We ran GGA-PBE on RbO4Cl (space group F-43m) and found that its volume of the unit cell (Z = 4) is 475.1 Å³ and its volume per atom is 19.80 Å³.